Simulation summary

According to r2SCAN+rVV10, monoclinic CuHg24Cd7Se32 [Cm] has a unit-cell volume of 3651 Å³ and a number of atoms in the cell of 128.
At the PBEsol level, rhombohedral Cu3Ti3S8 [R-3m] shows a unit-cell volume (hexagonal axes, 42 atoms) of 716.5 Å³ and a volume per atom of 17.06 Å³.